Al3Ca2Rh (P6_3/mmc) by linear response in r2SCAN → electron-phonon coupling λ in r2SCAN, with any correction for spin-orbit coupling 0.36